Simulation summary

According to r²SCAN+rVV10, monoclinic CaIn2I2Br2 (C2/m) has an E(VB) − E(VB−1) of 0.42 eV.